Formula  Space group  System  Method  Remark  Result
HfO2  Pca21  Mg on Hf's site next to Mg on Hf's site  HSE  the host may rearrange around Mg_Hf–Mg_Hf(0); the host may rearrange around Mg_Hf(0)  binding energy for neutral pair from neutral constituents (energy released on pairing) 1.49 eV
Au9InSn2  P-1  -  r²SCAN  -  Fermi-level density of states 0.29 per eV per atom